Computed values

According to r2SCAN+rVV10, Rb$_2$KAsBr$_6$ (space group Fm-3m) has a field gradient Vzz (Rb) of 0.00 ×10²¹ V/m², a field gradient Vzz (K) of 0.00 ×10²¹ V/m², a field gradient Vzz (As) of 0.00 ×10²¹ V/m², a field gradient Vzz (Br) of 27.2 ×10²¹ V/m², a field gradient's asymmetry (Br) of 0.00 and a quadrupole coupling size (Br) of 203 MHz. According to r2SCAN, alpha-RbN3 (space group I4/mcm) has a field gradient Vzz (Rb) of 0.26 ×10²¹ V/m², a field gradient's asymmetry (Rb) of 0.00, a quadrupole coupling size (Rb) of 0.848 MHz and a highest NQR line (Rb) of 0.424 MHz.